Al3Pt4MnY2 [P-4m2]; r2SCAN; sizes of spin moments (with spin-orbit coupling, Mn) 3.82 μB
(100)-oriented NaCl-type SrS surface; HSE06, as a correction to r2SCAN+rVV10; surface ionisation energy by HSE06 5.19 eV; surface electron affinity by HSE06 at the most stable face 1.84 eV
MgCeRbTe3 [Cmcm]; r2SCAN+rVV10; sizes of spin moments (with spin-orbit coupling, Ce) 1.04 μB
Cu2La2O5 [P42/m]; r2SCAN; energy above hull 25 meV/atom; cohesive energy 5.70 eV/atom; density 6.59 g/cm³
Cs3PuO4(OH)2·H2O [P21/c]; r2SCAN+U; volume 16.5 Å³ per atom
H3OCdCl3 [Pnma]; r2SCAN+rVV10; mean on site force constant (Cd) 89 N/m; mean on site force constant (O) 665 N/m; mean on site force constant (H) 213 N/m; mean on site force constant (Cl) 64 N/m
Ba8RhP3Br4 [R-3m]; r2SCAN+rVV10; energy above hull 0.0 meV/atom; cohesive energy 4.18 eV/atom; density 4.64 g/cm³
(101)-oriented Fe7Si surface [I4/mmm], terminated by half a layer of Si over Fe; r2SCAN; surface energy 2.55 J/m²
CuOHF [P21/c]; r2SCAN+U+rVV10; nearest neighbours (O–H) 0.99 Å; nearest neighbours (H–F) 1.59 Å; nearest neighbours (Cu–F) 1.95 Å
Na5Tb4Si4O16F [I-4]; r2SCAN (remark: 4f levels left out); computed band gap 5.62 eV
orthorhombic perovskite NbSrO3; r2SCAN; elongation of the equilibrium shape 1; flatness of the equilibrium shape 1.04; share of the equilibrium shape on its main form of face 16 %; mean surface energy of the equilibrium shape 1.42 J/m²; formation energy of a 5 nm particle -2.951 eV per atom; sphericity of the equilibrium shape 0.96
GaAc5Te8 [I-4]; r2SCAN+rVV10; energy above hull 24 meV/atom; cohesive energy 4.74 eV/atom; density 7.53 g/cm³; formation energy with spin-orbit coupling -1.710 eV/atom